Calculated properties

| Compound | Space group | Method | Electrons outside the atoms per formula unit |
|---|---|---|---|
| Sc3Al | Pm-3m | r²SCAN | 0.41 |
| Na8I3Br4 | C2/m | r2SCAN+rVV10 | 0.52 |
| Mg11 Y3 | Immm | r²SCAN | 0.74 |
| Rb8Au2HgO | P-1 | r²SCAN | 0.02 |
| Bi1 Y3 | P42/n | r2SCAN+rVV10 | 0.03 |
| Al2 Sc13 | P-1 | r²SCAN | 1.02 |
| Cu1 Mg14 Ti1 | Amm2 | r²SCAN | 1.28 |